DFT results

DFT (PBEsol) run on AlGaSc2N4 [#156] finished: cell volume V = 100.2 Å³, number of formula units Z = 1, volume per atom = 12.52 Å³
DFT (PBEsol) run on Au6CuPd [#139] finished: cell volume = 256.0 Å³, number of atoms in the cell = 16
r²SCAN+rVV10 run on Nd18K2Te21 [#189] finished: unit cell volume (41 atoms) = 1393 Å³
PBE+D3 run on Zn2CdMgO4 [#123] finished: unit cell volume (8 atoms) = 86.78 Å³, volume per atom = 10.85 Å³
rSCAN run on fluorite-type PtGa2 [Fm-3m] finished: cell volume = 208.3 Å³, number of formula units Z = 4
DFT (r2SCAN) run on BiLaSe [#139] finished: conventional cell volume = 358.2 Å³, number of formula units Z = 4, volume per atom = 29.85 Å³
DFT (r2SCAN) run on D022 hafnium trialuminide [#139] finished: conventional cell volume = 136.2 Å³, number of atoms in the cell = 8, volume per atom = 17.02 Å³
DFT (PBEsol) run on Mn3CoB4 [Pm] finished: conventional cell volume = 63.57 Å³, number of atoms in the cell = 8